Calculated properties

- monoclinic cesium copper fluoride CsCuF<sub>5</sub> in C2/m: r²SCAN magnetic moment per formula unit 0.00 μB
- triclinic barium vanadium tin fluoride BaVSn<sub>2</sub>F<sub>8</sub> in P-1: HISS magnetic moment 3.0 μB/formula unit
- tetragonal TiSiO<sub>4</sub> in I4<sub>1</sub>/amd: r2SCAN+U total spin moment 0.00 μB/formula unit
- monoclinic Na<sub>2</sub>CN<sub>2</sub> in C2/m: r²SCAN magnetic moment 0.00 μB/formula unit
- monoclinic cesium cerium uranium telluride Cs<sub>3</sub>CeU<sub>2</sub>Te<sub>6</sub> in C2/m: r2SCAN+rVV10 net moment per formula unit 7.00 μB
- orthorhombic bismuth iridium oxide Bi<sub>3</sub>IrO<sub>7</sub> in Cmcm: r²SCAN (remark: the magnetic order is undecided) magnetic moment 0.8 μB/formula unit
- hexagonal Sc<sub>2</sub>Be<sub>3</sub>Zn intermetallic in P6<sub>3</sub>/mmc: r²SCAN total magnetic moment 0.00 μB/formula unit
- triclinic BaSrCeZrO<sub>6</sub> in P-1: r²SCAN net moment 0.00 μB per formula unit
- cubic Yb<sub>2</sub>Ge<sub>2</sub>O<sub>7</sub> in Fd-3m: r²SCAN (remark: the magnetic order is undecided) magnetic moment 2.00 μB per formula unit
- tetragonal MnNi<sub>2</sub>In<sub>3</sub> intermetallic in P4/mmm: HSE06 magnetic moment 0.00 μB per formula unit
- monoclinic yttrium rhodium silicide Y<sub>8</sub>Rh<sub>3</sub>Si<sub>9</sub> in Pm: r²SCAN magnetic moment 0.63 μB per formula unit
- trigonal tantalum tungsten vanadium telluride Ta<sub>2</sub>WVTe<sub>8</sub> in P3m1: r2SCAN+rVV10 (remark: doubtful: the cells may be in different spin or electronic states, so their differences needn't come from the stated change; another spin order may be lower) total magnetic moment per formula unit 1.00 μB
- Co24Ni5 in I-43m: r²SCAN total spin moment 46.90 μB per formula unit
- hexagonal potassium zinc antimonide KZnSb in P6<sub>3</sub>/mmc: r2SCAN+rVV10 total spin moment per formula unit 0.00 μB
- orthorhombic potassium molybdenum bromide KMo<sub>2</sub>Br<sub>7</sub> in Fmm2: r2SCAN+rVV10 total spin moment 0.00 μB per formula unit
- orthorhombic vanadium tungsten oxide VWO<sub>4</sub> in Pmc2<sub>1</sub>: PBEsol+U (remark: another spin order may be lower) total spin moment per formula unit 2.01 μB
- tetragonal Ir<sub>5</sub>CoAl<sub>4</sub> intermetallic in P4/mmm: LDA (remark: other calculations of this phase find no net moment) total spin moment per formula unit 2.74 μB
- monoclinic Pt<sub>5</sub>P<sub>5</sub>HS<sub>5</sub>Cl<sub>2</sub> in Pc: r²SCAN net moment 0.00 μB per formula unit
- monoclinic copper sulfide CuS<sub>2</sub> in P2/m: r2SCAN+rVV10 net magnetic moment 0.00 μB per formula unit
- tetragonal NaIr<sub>3</sub>GaAl<sub>2</sub> intermetallic in P4/nmm: r2SCAN+rVV10 total spin moment 0.00 μB per formula unit
- Nb<sub>2</sub>CCl<sub>2</sub> MXene in P-3m1: r2SCAN+rVV10 total spin moment per formula unit 0.00 μB
- monoclinic CoAlO<sub>2</sub>(OH)<sub>2</sub> in Pm: r2SCAN+rVV10 net magnetic moment per formula unit 0.00 μB
- triclinic mercury indium molybdenum selenide Hg<sub>7</sub>In<sub>32</sub>MoSe<sub>24</sub> in P1: r2SCAN+rVV10 magnetic moment 0.00 μB/formula unit
- MoPt2Se4Te2 in P-3m1: mTASK (remark: another spin order may be lower) magnetic moment 2.48 μB per formula unit